ScHfNiSi2 (C2/m) was studied in r2SCAN, where its shear elastic modulus equals 91.2 GPa, its modulus of elasticity equals 228 GPa, its Poisson's ratio σ equals 0.25, its volumetric mass density equals 7.17 g/cc, its incompressibility K equals 150 GPa and its Ranganathan–Ostoja-Starzewski anisotropy index equals 0.08. Within r2SCAN+rVV10, Tl<sub>2</sub>SnSb<sub>2</sub>Te<sub>6</sub> (P-31m, trigonal) is found to have a shear elastic modulus of 13 GPa and a modulus of elasticity of 34 GPa. Within r2SCAN, K<sub>2</sub>Hf<sub>3</sub>Pd<sub>9</sub>P<sub>7</sub> (P-6, hexagonal) is found to have a shear elastic modulus of 57 GPa and a modulus of elasticity of 148 GPa. Ho<sub>3</sub>Ir<sub>2</sub>Ge<sub>3</sub> (Cmcm, orthorhombic) was studied in r2SCAN, where its shear elastic modulus equals 58.6 GPa, its modulus of elasticity equals 151 GPa, its Poisson's ratio σ equals 0.29, its volumetric mass density equals 11.5 g/cc, its incompressibility K equals 120 GPa and its Ranganathan–Ostoja-Starzewski anisotropy index equals 0.06. TbFeGe2 (P21/m) was studied in r2SCAN, where its shear elastic modulus equals 42.9 GPa, its modulus of elasticity equals 112 GPa, its Poisson's ratio σ equals 0.30, its volumetric mass density equals 8.18 g/cc, its incompressibility K equals 94.3 GPa and its Ranganathan–Ostoja-Starzewski anisotropy index equals 0.31. Within r2SCAN, TiRuAl (Cmcm) is found to have a shear elastic modulus of 96.4 GPa, a modulus of elasticity of 245 GPa, a Poisson's ratio σ of 0.27, a volumetric mass density of 6.64 g/cc, an incompressibility K of 175 GPa and a Ranganathan–Ostoja-Starzewski anisotropy index of 0.39. Cu<sub>3</sub>GaSe<sub>4</sub> (I-42m, tetragonal) was studied in r2SCAN, where its shear elastic modulus equals 19.9 GPa, its modulus of elasticity equals 54.8 GPa, its Poisson's ratio σ equals 0.38, its volumetric mass density equals 5.70 g/cc, its incompressibility K equals 73.4 GPa and its Ranganathan–Ostoja-Starzewski anisotropy index equals 1.3. Within r2SCAN+rVV10, CuGaCOCl4 (P-1) is found to have a shear elastic modulus of 5 GPa and a modulus of elasticity of 12 GPa. Hf<sub>6</sub>ZnGa (P4/mmm, tetragonal) was studied in r2SCAN, where its shear elastic modulus equals 61.5 GPa, its modulus of elasticity equals 156 GPa, its Poisson's ratio σ equals 0.27, its volumetric mass density equals 12.7 g/cc, its incompressibility K equals 112 GPa and its Ranganathan–Ostoja-Starzewski anisotropy index equals 0.21. Rb<sub>2</sub>Ni(SO<sub>4</sub>)<sub>2</sub>·6H<sub>2</sub>O (P2<sub>1</sub>/c, monoclinic) was studied in r2SCAN+U, where its shear elastic modulus equals 10.6 GPa, its modulus of elasticity equals 28.3 GPa, its Poisson's ratio σ equals 0.33, its volumetric mass density equals 2.62 g/cc, its incompressibility K equals 28.2 GPa and its Ranganathan–Ostoja-Starzewski anisotropy index equals 0.81. Within r2SCAN+rVV10, ordered Hg<sub>0.2</sub>Zn<sub>0.8</sub>Te (P2<sub>1</sub>, monoclinic) is found to have a shear elastic modulus of 22 GPa and a modulus of elasticity of 57 GPa. K2NaAlAs2 (Ibam) was studied in r2SCAN+rVV10, where its shear elastic modulus equals 17 GPa and its modulus of elasticity equals 42 GPa. Within r2SCAN, Pr2C2Te (C2/c) is found to have a shear elastic modulus of 19 GPa and a modulus of elasticity of 52 GPa. Within r2SCAN, ordered LaAu<sub>2</sub>In<sub>0.5</sub>Ga<sub>1.5</sub> (P-4m2, tetragonal) is found to have a shear elastic modulus of 29.5 GPa, a modulus of elasticity of 80.3 GPa, a Poisson's ratio σ of 0.36, a volumetric mass density of 10.7 g/cc, an incompressibility K of 96.5 GPa and a Ranganathan–Ostoja-Starzewski anisotropy index of 0.77. Within r2SCAN+rVV10, RbErMgBr<sub>6</sub> (P312, trigonal) is found to have a shear elastic modulus of 7 GPa and a modulus of elasticity of 17 GPa. C15 CaPd<sub>2</sub> was studied in r2SCAN, where its shear elastic modulus equals 39.6 GPa, its modulus of elasticity equals 106 GPa, its Poisson's ratio σ equals 0.33, its volumetric mass density equals 7.45 g/cc, its incompressibility K equals 105 GPa and its Ranganathan–Ostoja-Starzewski anisotropy index equals 0.33. Within r2SCAN+rVV10, C<sub>32</sub>H<sub>26</sub>Mn<sub>2</sub>N<sub>4</sub>O<sub>10</sub> (P-1, triclinic) is found to have a shear elastic modulus of 5.8 GPa, a modulus of elasticity of 15.8 GPa, a Poisson's ratio σ of 0.37, a volumetric mass density of 1.77 g/cc, an incompressibility K of 18.9 GPa and a Ranganathan–Ostoja-Starzewski anisotropy index of 7.2. half-Heusler NdPdBi was studied in r2SCAN+rVV10, where its shear elastic modulus equals 41.4 GPa, its modulus of elasticity equals 107 GPa, its Poisson's ratio σ equals 0.29, its volumetric mass density equals 9.77 g/cc, its incompressibility K equals 85.5 GPa and its Ranganathan–Ostoja-Starzewski anisotropy index equals 0.03. Within r2SCAN, La<sub>3</sub>NiGaS<sub>7</sub> (P6<sub>3</sub>, hexagonal) is found to have a shear elastic modulus of 27.6 GPa, a modulus of elasticity of 71.5 GPa, a Poisson's ratio σ of 0.29, a volumetric mass density of 4.68 g/cc, an incompressibility K of 56.8 GPa and a Ranganathan–Ostoja-Starzewski anisotropy index of 1.2. Within r2SCAN+rVV10, BiCrTe2 (R-3m) is found to have a shear elastic modulus of 12.3 GPa, a modulus of elasticity of 34.2 GPa, a Poisson's ratio σ of 0.39, a volumetric mass density of 7.28 g/cc, an incompressibility K of 47.5 GPa and a Ranganathan–Ostoja-Starzewski anisotropy index of 7.1. TaW4Ge2Si8 (I4/mmm) was studied in r2SCAN, where its shear elastic modulus equals 184 GPa, its modulus of elasticity equals 431 GPa, its Poisson's ratio σ equals 0.17, its volumetric mass density equals 10.2 g/cc, its incompressibility K equals 216 GPa and its Ranganathan–Ostoja-Starzewski anisotropy index equals 0.22. Within r2SCAN, Li<sub>2</sub>Ni<sub>23</sub>O<sub>24</sub> (P2/m, monoclinic) is found to have a shear elastic modulus of 88 GPa and a modulus of elasticity of 231 GPa. Within r2SCAN, Ba<sub>8</sub>Sr (Cmcm, orthorhombic) is found to have a shear elastic modulus of 6.2 GPa, a modulus of elasticity of 15.0 GPa, a Poisson's ratio σ of 0.22, a volumetric mass density of 3.32 g/cc, an incompressibility K of 8.8 GPa and a Ranganathan–Ostoja-Starzewski anisotropy index of 0.30. ZrMnFe (P-4m2, tetragonal) was studied in r2SCAN, where its shear elastic modulus equals 75 GPa and its modulus of elasticity equals 182 GPa. Within r2SCAN+rVV10, YZnAsO (P4/nmm, tetragonal) is found to have a shear elastic modulus of 43 GPa and a modulus of elasticity of 110 GPa. Within r2SCAN, Ti<sub>3</sub>WAl<sub>2</sub> (P4/mmm, tetragonal) is found to have a shear elastic modulus of 69.2 GPa, a modulus of elasticity of 178 GPa, a Poisson's ratio σ of 0.29, a volumetric mass density of 6.56 g/cc, an incompressibility K of 140 GPa and a Ranganathan–Ostoja-Starzewski anisotropy index of 0.63. Within r2SCAN, Na<sub>2</sub>PdH<sub>4</sub> (I4/mmm, tetragonal) is found to have a shear elastic modulus of 12.7 GPa, a modulus of elasticity of 32.3 GPa, a Poisson's ratio σ of 0.27, a volumetric mass density of 2.87 g/cc, an incompressibility K of 23.8 GPa and a Ranganathan–Ostoja-Starzewski anisotropy index of 1.1. Within r2SCAN, Y<sub>2</sub>AlGe (Amm2, orthorhombic) is found to have a shear elastic modulus of 55.7 GPa, a modulus of elasticity of 135 GPa, a Poisson's ratio σ of 0.21, a volumetric mass density of 4.84 g/cc, an incompressibility K of 76.6 GPa and a Ranganathan–Ostoja-Starzewski anisotropy index of 0.37. Within r2SCAN, GdMg2Cu (Cmcm) is found to have a shear elastic modulus of 27 GPa and a modulus of elasticity of 70 GPa. V2C (Pbcn) was studied in r2SCAN, where its shear elastic modulus equals 125 GPa and its modulus of elasticity equals 323 GPa. La<sub>3</sub>TaReO<sub>10</sub> (Cm, monoclinic) was studied in r2SCAN, where its shear elastic modulus equals 41 GPa and its modulus of elasticity equals 110 GPa. Tb<sub>3</sub>Sb<sub>2</sub>Te (C2/c, monoclinic) was studied in r2SCAN+rVV10, where its shear elastic modulus equals 42 GPa and its modulus of elasticity equals 104 GPa.